Simulation summary

Compound & Symmetry & Theory & Result \\
\hline
Ga2Se3 & R-3c & r2SCAN & unit cell volume (hexagonal axes) 646.2 Å³; number of formula units Z 6; volume per atom 21.54 Å³ \\
Ca4Pt2Pd & R-3m, no. 166 & SevenNet-0 (machine-learned potential) & unit cell volume (hexagonal axes, 21 atoms) 519.7 Å³ \\
Pd3AlPb2Br2 & Imm2, no. 44 & optB88-vdW & unit cell volume (16 atoms) 411.7 Å³; volume per atom 25.73 Å³ \\
CoTaTe2 & P21/c, no. 14 & optB88-vdW & unit cell volume 369.6 Å³; number of formula units Z 4 \\
V3SnO8 & Immm, no. 71 & CHGNet 0.3.0 (machine-learned potential) & unit cell volume 261.0 Å³; number of formula units Z 2 \\
CaBiO3 & R-3, no. 148 & SevenNet-l3i5+D3(BJ) (machine-learned potential) & unit cell volume (hexagonal axes) 454.1 Å³; number of atoms in the cell 30 \\
NiCu3Ag2 & P-3m1, no. 164 & OFR2 & unit cell volume (6 atoms) 78.70 Å³ \\
glaserite-type K3YV2O8 & - & BEEF-vdW & unit cell volume 242.5 Å³; number of atoms in the cell 14 \\
LaSb3O9 & Cmcm, no. 63 & r2SCAN+rVV10 & unit cell volume (Z = 4) 684.8 Å³ \\
Hf5ZrC4N2 & C2/m, no. 12 & PBEsol & unit cell volume 288.9 Å³; number of formula units Z 2; volume per atom 12.04 Å³ \\
Ta2O5 & Pbam, no. 55 & r2SCAN & unit cell volume (Z = 2) 242.2 Å³; volume per atom 17.30 Å³ \\
Hf3Si3As2Te & P4/nmm & r2SCAN & unit cell volume 349.2 Å³; number of formula units Z 2 \\
Cu2V3S6Te & P-62m, no. 189 & PET-MAD-S 1.6 (machine-learned potential) & unit cell volume 201.2 Å³; number of formula units Z 1; volume per atom 16.76 Å³ \\
V4CoRu3 & Im-3m & HSEsol & unit cell volume 204.1 Å³; number of atoms in the cell 16 \\
PrInO3 perovskite & - & r2SCAN+rVV10 & unit cell volume (20 atoms) 274.8 Å³ \\
Pt2Al3 & P63/mmc, no. 194 & PET-OMat-S (machine-learned potential) & unit cell volume 173.9 Å³; number of atoms in the cell 10; volume per atom 17.39 Å³ \\
ScTaO4 & I41md, no. 109 & r2SCAN & unit cell volume (24 atoms) 284.6 Å³ \\
GeSb2Se2Te2 & Imm2, no. 44 & PET-OMAD-S (machine-learned potential) & unit cell volume 399.9 Å³; number of formula units Z 2 \\
In3GaSe3S & P3m1, no. 156 & r2SCAN+D3(BJ) & unit cell volume 220.4 Å³; number of atoms in the cell 8; volume per atom 27.55 Å³ \\
Cs2LiCrF6 & P-3m1, no. 164 & PBE+U & unit cell volume 182.0 Å³; number of atoms in the cell 10 \\
CuSbS2 & Pnma, no. 62 & HSE06+D3 & unit cell volume 315.7 Å³; number of atoms in the cell 16 \\
rutile TaO2 & P42/mnm & PBE & unit cell volume (Z = 2) 71.68 Å³; volume per atom 11.95 Å³ \\
GaAl3P3As & R3m & PET-MAD-S 1.6+D3(BJ) (machine-learned potential) & unit cell volume (hexagonal axes, 24 atoms) 497.4 Å³ \\
NaGaSi & P63/mmc, no. 194 & rSCAN & unit cell volume (6 atoms) 137.4 Å³ \\